Calculated properties

r²SCAN+rVV10 predicts that TiHfTe₃ [P2₁/m] has a unit cell volume of 264.7 Å³ and a number of formula units Z of 2.

PET-MAD-S 1.6 (machine-learned potential) gives SnGe₈Si₃ [P3m1] a unit cell volume (12 atoms) of 277.8 Å³.

DFT (r2SCAN) gives aluminum fluoride [R32] a volume of the conventional unit cell (hexagonal axes) of 266.2 Å³ and a number of atoms in the cell of 24.

DFT-PBEsol gives BiFrBr₆ [R3̄] a cell volume (hexagonal axes, Z = 3) of 846.7 Å³ and a volume per atom of 35.28 Å³.

rev-vdW-DF2 predicts that Pb₅SiC₄ [R3m] has a cell volume (hexagonal axes, 30 atoms) of 577.1 Å³ and a volume per atom of 19.24 Å³.

DFT (r2SCAN) predicts that rock salt silicon carbide [Fm3̄m] has a volume of the conventional unit cell (8 atoms) of 66.06 Å³.

HISS gives SiGe₈C [R3m] a unit cell volume (hexagonal axes) of 599.7 Å³ and a number of formula units Z of 3.

rVV10 gives boron nitride [Fmm2] a volume of the conventional unit cell (Z = 4) of 73.38 Å³.

DFT (r2SCAN) gives Y3Te2 [R-3m] a unit cell volume (hexagonal axes) of 467.2 Å³ and a number of atoms in the cell of 15.

hybrid DFT (HSE06) predicts that ReAgKCl₆ [P312] has a unit cell volume (Z = 1) of 269.1 Å³ and a volume per atom of 29.91 Å³.

hybrid DFT (HSE06) predicts that Ga₄PNSb₂ [Amm2] has a volume of the conventional unit cell of 346.6 Å³, a number of formula units Z of 2 and a volume per atom of 21.66 Å³.

MS2 predicts that SnNi [P6₃/mmc] has a cell volume V (4 atoms) of 66.47 Å³.

r²SCAN+rVV10 gives β-vanadium pentoxide a cell volume of 156.0 Å³ and a number of formula units Z of 2.

DFT (r2SCAN) predicts that GeSiO₄ [P3̄m1] has a cell volume V (12 atoms) of 228.1 Å³.

PET-MAD-S 1.6 (machine-learned potential) gives Mo₂Nb₂Zr [Cmcm] a unit cell volume (20 atoms) of 361.3 Å³ and a volume per atom of 18.06 Å³.

DFT-PBEsol predicts that AlTaB [Cmcm] has a volume of the unit cell (12 atoms) of 148.3 Å³ and a volume per atom of 12.36 Å³.